Simulation summary

With r2SCAN, we obtain for zinc in an interstitial position (Znᵢ) in Pt₃Ni₇ (space group Pmm2, orthorhombic) (remark: with one Ni atom pushed out of its site) a voltage for inserting one zinc atom of -1.12 V and a relaxation volume of one Zn interstitial of 20.2 Å3.